Li4RhNbO6 [#5] was studied in r²SCAN shifted to the HSE06 gap, where its n_∞ equals 2.17, its ion-clamped dielectric constant equals 4.71, its optical constant n at 589 nm equals 2.24, its Δn (long-wavelength limit) equals 0.168, its birefringence at 589 nm equals 0.199 and its Abbe's number equals 22.

Sm8RhPd7Sb16 [I-4m2] was studied in r2SCAN, where its rigidity modulus equals 32 GPa and its Young's modulus (Y) equals 83 GPa.

Within r2SCAN, tetragonal SiS2(110) surface [#122] (S-terminated, with Si beneath) is found to have an occupied surface-state level above the bulk VBM of 0.60 eV, an unoccupied surface-state depth (E_c − E_ss) of 0.11 eV and a mean tensile surface stress (τ_11 + τ_22)/2 of 0.1 N/m.

Within r2SCAN, LiNiZnGa [#216] is found to have an unscreened free-carrier plasma energy ħω_p of 7.90 eV, a lowest-energy plasmon of 13.99 eV, a −Re(ε)/Im(ε) at a wavelength of 633 nm of 0.42, an opaque-surface solar absorptance α_sol of 30 %, a light transmittance τ_v of a 10 nm layer of 38 % and a mean ε2 over 800–2500 nm (interband only, no Drude term) of 11.